First-principles data

When Pb7Bi4Se13 [C2/m] is calculated with DFT-PBEsol, the unit cell volume (Z = 2) is 1371 Å³.

When Be1 Si1 Yb1 [P6₃/mmc, hexagonal] is calculated with DFT (r2SCAN), the unit cell volume (Z = 2) is 105.4 Å³.

We ran DFT (r2SCAN) on Ag1 Cu3 [P6₃/mmc, hexagonal] and found that its volume of the conventional unit cell is 103.6 Å³, its number of atoms in the cell is 8 and its volume per atom is 12.95 Å³.

We ran r2SCAN+rVV10 on Na2CuAuBr6 [P1] and found that its unit-cell volume is 273.0 Å³ and its number of formula units Z is 1.